DFT results

cubic BaMoO<sub>3</sub>(111) on a rhombohedral MgPdF<sub>6</sub>(0001) substrate | r²SCAN+rVV10 (remark: this method failed a lab check: work of separation) | work of separation 5.77 J/m²
hexagonal BN(0001) on a tetragonal BaS<sub>3</sub>(100) substrate | r²SCAN+rVV10 | work of separation 0.23 J/m² | shortest distance across 3.24 Å | interface dipole -0.20 eV